DFT results

| compound | symmetry | functional | result |
|---|---|---|---|
| ZrNbSe4 | P2/m | rev-vdW-DF2 | unit cell volume (6 atoms) 138.6 Å³ |
| CsLaTl2I6 | R3, No. 146 | SevenNet-0 (machine-learned potential) | unit cell volume (hexagonal axes) 1636 Å³; number of formula units Z 3 |
| MoRu3 | P6_3/mmc, No. 194 | HSE | unit cell volume (8 atoms) 109.5 Å³ |
| Zr2NiSi3 | Fmmm, No. 69 | GGA-PBEsol | unit cell volume 747.0 Å³; number of formula units Z 8 |